{"formula": "orthorhombic europium chromium oxide (Eu3CrO6)", "sg": "Cmc2_1", "xc": "r²SCAN", "volume of the unit cell [Å³]": 587.6, "number of atoms in the cell": 40}
{"formula": "monoclinic lithium ruthenium oxide (Li2RuO3)", "sg": "C2/m", "xc": "MACE-MPA-0 (machine-learned potential)", "remark": "doubtful: it relaxed to a cell whose proportions differ from the given one's by over 8%", "volume of the unit cell [Å³]": 225.0, "number of atoms in the cell": 24, "volume per atom [Å³]": 9.376}
{"formula": "monoclinic indium selenide (InSe)", "sg": "Cm", "xc": "vdW-DF2", "volume of the unit cell (8 atoms) [Å³]": 270.5, "volume per atom [Å³]": 33.82}
{"formula": "ilmenite-type CoTiO3", "xc": "r²SCAN", "volume of the unit cell (hexagonal axes, Z = 6) [Å³]": 306.4, "volume per atom [Å³]": 10.21}
{"formula": "monoclinic K2BiSbS4", "sg": "P2/m", "xc": "r2SCAN+rVV10", "volume of the unit cell (8 atoms) [Å³]": 209.9}
{"formula": "rhombohedral Ba3As2O8", "sg": "R-3m", "xc": "MACE-MPA-0 (machine-learned potential)", "volume of the unit cell (hexagonal axes) [Å³]": 637.6, "number of formula units Z": 3, "volume per atom [Å³]": 16.35}
{"formula": "orthorhombic tridymite (SiO2)", "sg": "C2221", "xc": "GGA-PBE", "volume of the unit cell (Z = 8) [Å³]": 376.3}
{"formula": "monoclinic CsC2N5", "sg": "C2/c", "xc": "HSE", "remark": "doubtful: it relaxed to a cell whose proportions differ from the given one's by over 8%", "volume of the unit cell [Å³]": 603.8, "number of formula units Z": 4, "volume per atom [Å³]": 18.87}
{"formula": "hexagonal lutetium molybdenum antimonide (Lu6MoSb2)", "sg": "P-62m", "xc": "r2SCAN+rVV10", "volume of the unit cell [Å³]": 229.2, "number of formula units Z": 1}
{"formula": "Nb2Mo2WAl", "sg": "Cm", "xc": "HSE", "volume of the unit cell [Å³]": 195.3, "number of formula units Z": 2}
{"formula": "orthorhombic NaRhGeO4", "sg": "Pnma", "xc": "r²SCAN", "volume of the unit cell (Z = 4) [Å³]": 344.7, "volume per atom [Å³]": 12.31}
{"formula": "MgZn2Se3", "sg": "P-4m2", "xc": "r2SCAN+D3(BJ)", "volume of the unit cell [Å³]": 281.7, "number of atoms in the cell": 12}
{"formula": "rhombohedral aluminum oxide (Al6O)", "sg": "R-3m", "xc": "MACE-MPA-0 (machine-learned potential)", "volume of the unit cell (hexagonal axes, 42 atoms) [Å³]": 909.6}
{"formula": "triclinic Li4GeO4", "sg": "P-1", "xc": "PET-OMat-S (machine-learned potential)", "volume of the unit cell [Å³]": 182.5, "number of formula units Z": 2}
{"formula": "tetragonal Zr4CAs4", "sg": "I4/mmm", "xc": "GGA-PBEsol", "volume of the unit cell (Z = 2) [Å³]": 464.0}
{"formula": "orthorhombic Mn-Pt-Al compound MnPt2Al", "sg": "Cmmm", "xc": "GGA-PBEsol", "remark": "not the ground state", "volume of the unit cell (Z = 2) [Å³]": 113.7}
{"formula": "Sc5VN6", "sg": "P-3m1", "xc": "PET-OMat-S (machine-learned potential)", "volume of the unit cell [Å³]": 131.9, "number of formula units Z": 1, "volume per atom [Å³]": 11.00}
{"formula": "FrTlIBr", "sg": "P2/m", "xc": "B3PW91", "volume of the unit cell (8 atoms) [Å³]": 401.5}
{"formula": "CdGaAlSTeSe2", "sg": "P1", "xc": "PET-MAD-S 1.6+D3(BJ) (machine-learned potential)", "volume of the unit cell [Å³]": 184.8, "number of formula units Z": 1}
{"formula": "ScAl4CON3", "sg": "R3m", "xc": "r²SCAN", "volume of the unit cell (hexagonal axes) [Å³]": 325.2, "number of atoms in the cell": 30}
{"formula": "orthorhombic calcium indium oxide (Ca2In2O5)", "sg": "Pnma", "xc": "r²SCAN", "volume of the unit cell (Z = 4) [Å³]": 510.8}
{"formula": "Ba3BiO", "sg": "Pm-3m", "xc": "GGA-PBE", "volume of the unit cell (Z = 1) [Å³]": 163.8}
{"formula": "orthorhombic tantalum vanadium carbide (TaV2C)", "sg": "Cmcm", "xc": "r2SCAN+rVV10", "volume of the unit cell (Z = 4) [Å³]": 187.4}
{"formula": "AlB3PSb3", "sg": "Pm", "xc": "GGA-PBEsol", "volume of the unit cell (Z = 1) [Å³]": 150.8}